Simulation summary

Y₁₁Ni₄In₉ [No. 65], (0 1 0) surface plane, terminated by half a layer of In, with 2 In beneath and, on the other side, terminated by half a layer of In, with 2 Y beneath by r2SCAN -> avg. surface energy γs 1.26 J m⁻², mean surface stress (fxx + fyy)/2 (tension positive) 0.4 N/m
C₁₈H₁₇BrO₄ [No. 2] by r²SCAN+rVV10 -> electron occupation of the 4p subshell per bromine atom 5.0, occupied Br 4p band centre relative to the VBM -2.86 eV
Nd₃Au₃Sb₄ [No. 220], at a temperature of 600 K by r²SCAN+rVV10 -> median free path of the heat carriers 27 nm, v_median of heat-carrying phonons 1.9 km/s, median lifetime of heat-carrying phonons 10 ps
Ru₂Rh₉Pt [No. 123] by r2SCAN -> mean net atomic charge of Ru from Bader analysis 0.23 e, mean net atomic charge of Rh from Bader analysis -0.01 e, mean net atomic charge of Pt from Bader analysis -0.35 e
Zr3Ti4As4 [Immm], neutral Zr vacancy (11-fold site), 33-atom cell, from the pure elements by HSE06 (remark: doubtful: it includes the strain energy of another functional's geometry) -> E_f 2.87 eV
Al₆As₅Sb [No. 156] by GFN1-xTB (tight binding) -> lowest ω_opt(Γ) (< 0 if imaginary) -27.19 1/cm
LaCo₂Al₉ [No. 191] by r2SCAN -> dNN(Co–Al) 2.25 Å, dNN(La–Al) 3.48 Å
Mg₆HfO₈ [No. 225] by r2SCAN -> high-frequency dielectric constant ε∞ 3.15, ε_ionic 8.43, optical refractive index 1.78, birefringence 0.000, sub-bandgap reflectance 0.078, electronic polarizability 15.7 Å³ per formula unit
NiPt₃H₂ [No. 164] by r2SCAN -> magnetization M 0.00 μB/atom
LaMg₂Bi₂ [No. 164] by r²SCAN+rVV10 -> bulk modulus B0 48 GPa
LiLa(CN₂)₂ [No. 11] by r2SCAN -> volume 12.8 Å³/atom
Ca2ZrTiSi2O10 [P-1], Si vacancy by r²SCAN with HSE06 band edges (remark: further charges may be stable) -> transition level ε(+3/+4) measured from the VBM 0.52 eV, transition level ε(+3/+4) measured down from the CBM 4.50 eV, transition level ε(+1/+3) measured from the VBM 1.76 eV, transition level ε(+1/+3) measured down from the CBM 3.25 eV, transition level ε(0/+1) measured from the VBM 1.85 eV, transition level ε(0/+1) measured down from the CBM 3.16 eV
LiZr₃NiPt₂AlSn₂ [No. 44] by PBEsol -> modulus of elasticity in shear 73 GPa, Young's modulus E 186 GPa
L12-ordered Fe₃Pt, (110) in-plane biaxial strain of +2.4%, no out-of-plane cell relaxation by HSE06 -> calculated energy band gap 0.00 eV
Fe2Hf3Si4 [C2/m], neutral Fe-on-Si antisite (next to 1 Fe and 2 Si), 36-atom cell, from the pure elements by HSE06 (remark: doubtful: it includes the strain energy of another functional's geometry) -> E_f -0.69 eV
scheelite-type barium tungstate [No. 88], single point on the r2SCAN geometry by CAM-B3LYP -> calculated energy band gap 9.54 eV
Sr2CuAu2 [C2/m] by r2SCAN -> dNN(Cu–Au) 2.56 Å, dNN(Sr–Au) 3.17 Å, dNN(Sr–Cu) 3.24 Å
CsSb(PO₄)₂ [No. 147], substitutional germanium impurity at the antimony site (Ge_Sb), in the growth environment that most promotes this defect by r²SCAN with HSE06 band edges (remark: further charges may be stable) -> formation energy (charge -1, Fermi level at VBM) 3.12 eV
Sb2Se2S [R-3m] by r²SCAN+rVV10 -> bulk modulus B0 36 GPa
Ti₃Rh₂Si₃ [No. 63] by r2SCAN -> Ti 3d PDOS at EF (states/eV/Ti atom) 1.19, Rh 4d PDOS at EF (states/eV/Rh atom) 0.46, Si 3p PDOS at EF (states/eV/Si atom) 0.16
Sc₃PtO [No. 221] by vdW-DF3-opt2 -> average DOS within approximately ±0.2 eV of the Fermi level 1.162 states/eV per atom, G_VRH 50.52 GPa, Young's modulus (Voigt–Reuss–Hill average) 135.0 GPa, elastic tensor component C11 210.3 GPa, elastic tensor component C12 100.4 GPa, elastic tensor component C44 47.75 GPa
Hf₂PdN [No. 63] by r2SCAN -> N(EF) with SOC 0.63 per eV per atom
Pt3Al2 [P-3m1] by r2SCAN -> Pt 5d PDOS at EF (states/eV/Pt atom) 0.59, Al 3p PDOS at EF (states/eV/Al atom) 0.36
LiMnSb [No. 129], at a temperature of 300 K by r2SCAN -> 50% quantile of the κL-weighted phonon frequency distribution 44 1/cm, 90% quantile of the κL-weighted phonon frequency distribution 96 1/cm